According to r²SCAN with spin–orbit coupling, Fe8Nb3Ti in R3m, #160 has a magnetocrystalline anisotropy (MCA) of -0.012 meV per magnetic atom and a spin magnetization μ₀M of 1.17 T. According to r²SCAN with spin–orbit coupling, TlKO in C2/m, #12 has a thermopower S (undoped, T = 900 K) of -532 μV/K. At the DFT (r2SCAN) level, AlAsO3 in R-3, #148 shows a calculated density of 3.81 g cm⁻³, an energy relative to competing phases of -2 meV atom⁻¹ and an atomisation energy per atom of 5.29 eV/atom. According to r²SCAN+U, Ce2LiNaBr8 in P2/m, #10 has a formation energy relative to the convex hull of 50 meV atom⁻¹ and a calculated density of 3.90 g cm⁻³. According to DFT (r2SCAN), the VNi2Ga/c-BN(001) contact has an energy per unit interface area of 3.89 J m-2. At the DFT (r2SCAN) level, Nd5As4O12Cl3 in P2/c, #13 shows a Bader partial charge averaged over Nd sites of 2.26 e, a Bader partial charge averaged over As sites of 1.76 e, a Bader partial charge averaged over O sites of -1.33 e and a Bader partial charge averaged over Cl sites of -0.78 e. At the r²SCAN+rVV10 level, Rh(100) [Fm-3m] grown on PbTiO3(100) [Pm-3m] shows a closest atomic contact across the interface of 2.05 Å and an interfacial dipole shift of 0.98 eV. At the DFT (r2SCAN) level, Al2Au3Ba in Cmcm, #63 shows a principal component of the electric field gradient at the barium site of -6.59 ×10²¹ V/m², an asymmetry parameter η of the Ba EFG tensor of 0.51, a Ba quadrupolar coupling magnitude of 37.6 MHz, a highest Ba NQR frequency of 19.6 MHz, a principal component of the electric field gradient at the aluminum site of 0.96 ×10²¹ V/m² and an asymmetry parameter η of the Al EFG tensor of 0.68. According to PET-MAD-S 1.6 (machine-learned potential), Ba2Zn4Bi3P in C222 (+3% biaxial strain in the (001) plane, other dimensions held) (remark: doubtful: it relaxed to a cell whose proportions differ from the given one's by over 8%) has a lowest optical phonon frequency at Γ (imaginary shown as negative) of 26.19 cm⁻¹. According to DFT (LDA), InCuSSe in I2_12_12_1, #24 has a lowest optical phonon frequency at Γ (imaginary shown as negative) of 63.54 cm⁻¹. At the r²SCAN+rVV10 level, ZnCuAgGeTe4 (001) in I-4, #82 (top layer half a layer of Te, then AgCu) shows a work function φ of 5.08 eV. According to DFT (r2SCAN), neutral V_Co in Co5B16 in Pmma, #51 (Wyckoff 4i, x = 0.15, y = 0, z = 0.43, cobalt-rich growth) has a formation energy before relaxation of 2.14 eV and a total moment difference (final − initial) of 0.0 μB. At the hybrid DFT (HSE06) level, beta-FeBiO3 (010) (top layer half a layer of BiO, then O, from the bulk band edges) shows a surface ionization potential (IP) of 5.72 eV. At the r²SCAN with HSE06 band edges level, K_Ba in Ti2Ba3O7 in Fmm2, #42 (Wyckoff position 8c at (0, 0.18, 0.0), growth conditions giving the defect its lowest formation energy) (remark: further charges may be stable) shows a defect formation energy at mid-gap of -0.02 eV. According to DFT (r2SCAN), Al8Cu4Ho in I4/mmm, #139 has a (ρλ)_max (worst transport axis) of 18.2 ×10⁻¹⁶ Ω m². At the DFT (r2SCAN) level, CaBiB2O6 in R-3, #148 (evaluated at temperature T = 300 K) shows a 100 × F_cubic/F_harmonic at classical thermal displacements of 16, a percent of heat-carrying phonon scattering due to four-phonon processes of 8 and a coherences' conductivity κC as a percentage of total lattice thermal conductivity of 8. At the DFT (r2SCAN) level, Mg2Cu3Si in P63/mmc shows a bulk resistivity at room temperature of 7.1 uOhm cm. At the DFT (r2SCAN) level, CuGaAl in F-43m shows a cell volume per atom of 15.6 A^3/atom. According to r²SCAN with HSE06 band edges, B on Si's site in Mg3Al2Si3O12 in Ia-3d (in the growth that favours it most) (remark: further charges may be stable) has a defect formation energy of the 0 charge state for EF at the valence band edge of 2.48 eV and a defect formation energy of the -1 charge state for EF at the valence band edge of 4.22 eV. At the DFT (PBEsol) level, NiRuW2 in Pmm2, #25 (uniaxial [001] strain of +2%) shows a cell volume per atom of 13.9 A^3/atom. According to DFT (r2SCAN), CoTa4Ge in P4/mcc, #124 has a Fermi-level DOS including spin-orbit effects of 0.55 per eV per atom. According to r²SCAN+rVV10, C16H13BN2 in P21 has a principal component of the electric field gradient at the boron site of 2.84 ×10²¹ V/m², an asymmetry parameter η of the B EFG tensor of 0.34, a B quadrupolar coupling magnitude of 2.78 MHz and a highest B NQR frequency of 1.42 MHz. At the DFT (r2SCAN) level, Au2Pd6B in Fm-3m, #225 shows a minimum Pd–B interatomic distance of 2.06 Å and a minimum Pd–Au interatomic distance of 2.86 Å. According to r²SCAN+rVV10, K3WOS4H in Pmn2_1, #31 has a hydrogen 1s occupation number per atom of 0.8, a mean energy of the filled hydrogen 1s states measured from the valence band edge of -6.43 eV, a sulfur 3p occupation number per atom of 4.8 and a mean energy of the filled sulfur 3p states measured from the valence band edge of -1.47 eV.